* C26H20N2O2S4 (space group P-1): r2SCAN+rVV10 distance to the convex hull 167 meV atom⁻¹, cohesive energy per atom 5.17 eV atom⁻¹, volumetric mass density 1.55 g cm⁻³